First-principles data

Task: estimate the WC result for Cu2CdSiS2TeSe in P1 (remark: doubtful: it includes the strain energy of another functional's geometry).
Answer: ΔE_mix vs. C2 Cu2CdSiS2Se2 and C2 Cu2CdSiS2Te2 5.909 meV per atom